With PET-MAD-S 1.6 (machine-learned potential), we obtain for CsBrF6 (R-3m) a unit-cell volume (hexagonal axes, 24 atoms) of 444.7 Å³.

Calculations on Sr2FeNbO6 (P4/mmm) with MACE-MPA-0 (machine-learned potential) yield a cell volume V of 132.2 Å³ and a number of formula units Z of 1.